Q: What does PET-OMAD-S (machine-learned potential) give for rock-salt caesium fluoride (biaxial ε∥ = -2%, (001) plane)?
A: The strain energy per atom is 3.803 meV per atom and the half-trace of the in-plane stress tensor (compression negative) is -1.226 GPa.

Task: estimate the PET-MAD-S 1.6 (machine-learned potential) result for rock-salt lithium chloride (Fm-3m, #225) ((110) plane strained biaxially by +3%, remaining dimensions unchanged).
Answer: strain energy per atom 7.679 meV per atom and half-trace of the in-plane stress tensor (compression negative) 2.294 GPa

Task: estimate the PBE+D3(BJ) result for c-boron nitride (biaxial ε∥ = +1%, (001) plane).
Answer: strain energy per atom 3.049 meV per atom and half-trace of the in-plane stress tensor (compression negative) 8.616 GPa

Q: What does MACE-MPA-0+D3(BJ) (machine-learned potential) give for diopside (CaMgSi2O6) (C2/c) (-1% biaxial strain in the (001) plane)?
A: The strain energy per atom is 1.697 meV per atom and the half-trace of the in-plane stress tensor (compression negative) is -2.547 GPa.